DFT results

At the SCAN level, Nb3Au in Pm-3n shows a unit cell volume of 140.1 Å³, a number of formula units Z of 2 and a volume per atom of 17.51 Å³.
According to DFT (r2SCAN), Cs2SiCl2F4 in I4/mmm has a unit cell volume (18 atoms) of 404.4 Å³.
According to DFT (r2SCAN), BaAg₃Ga in I4mm, no. 107 has a cell volume of 241.1 Å³ and a number of atoms in the cell of 10.
According to rVV10, ScSbSeTe₂ in R3m, no. 160 has a volume of the unit cell (hexagonal axes, 30 atoms) of 901.1 Å³ and a volume per atom of 30.04 Å³.
At the PET-OMAD-S (machine-learned potential) level, TiSnS₄ in F222, no. 22 shows a cell volume V of 571.9 Å³, a number of atoms in the cell of 24 and a volume per atom of 23.83 Å³.
At the r2SCAN+rVV10 level, Y₆Ga₃O₂ in I4/mmm, no. 139 shows a volume of the unit cell (Z = 2) of 487.7 Å³.
At the PET-OMat-S (machine-learned potential) level, Ga3N2P in P3m1 shows a volume of the unit cell (Z = 2) of 173.7 Å³.
According to DFT (LDA), KRbGe2O3 in R-3m has a unit cell volume (hexagonal axes, 21 atoms) of 387.8 Å³.
At the DFT (PBEsol) level, ScBi₃Se₂Te₄ in Imm2, no. 44 shows a unit cell volume (20 atoms) of 583.4 Å³.
At the GFN1-xTB (tight binding) level, Ge7Si in Cm shows a unit cell volume of 384.3 Å³ and a number of atoms in the cell of 16.
At the SevenNet-0 (machine-learned potential) level, ScGaAl₂O₆ in R3, no. 146 shows a cell volume (hexagonal axes, Z = 3) of 301.9 Å³ and a volume per atom of 10.06 Å³.
According to DFT (r2SCAN), Mn₂SnSe₄ in Cmmm, no. 65 has a cell volume V (Z = 2) of 323.1 Å³.
At the DFT (LDA) level, CoRuAl in F4̄3m, no. 216 shows a volume of the conventional unit cell (12 atoms) of 175.8 Å³ and a volume per atom of 14.65 Å³.
At the MS1 level, Sn in I4/mmm shows a unit cell volume of 298.3 Å³ and a number of atoms in the cell of 8.
According to MACE-MPA-0 (machine-learned potential), HfZr2VS8 in P-4m2 has a conventional cell volume (12 atoms) of 236.9 Å³.
At the r2SCAN+rVV10 level, CsCuBr₃ in C222₁, no. 20 shows a conventional cell volume of 1192 Å³ and a number of atoms in the cell of 40.
At the DFT (r2SCAN) level, GaAl₃Bi₄ in P4̄m2, no. 115 shows a volume of the unit cell of 258.2 Å³ and a number of formula units Z of 1.
At the DFT (r2SCAN) level, antifluorite Be₂C shows a cell volume of 80.64 Å³, a number of atoms in the cell of 12 and a volume per atom of 6.720 Å³.
At the DFT (PBEsol) level, HfZnGa in P6̄m2, no. 187 shows a unit cell volume of 48.87 Å³ and a number of formula units Z of 1.
At the DFT (r2SCAN) level, Li₂NH in Pnma, no. 62 shows a unit cell volume (16 atoms) of 127.7 Å³.
According to MACE-MPA-0 (machine-learned potential), PdNi5Se8 in F-43m has a cell volume (Z = 4) of 1041 Å³.
According to DFT (PBE), K₄BeP₂ in R3̄m, no. 166 has a volume of the conventional unit cell (hexagonal axes) of 687.2 Å³ and a number of formula units Z of 3.
According to hybrid DFT (HSE06), CsI3 in R-3m has a conventional cell volume (hexagonal axes, 12 atoms) of 913.4 Å³.
According to RPBE, Hf₂Au in I4/mmm, no. 139 has a unit cell volume (Z = 2) of 126.2 Å³.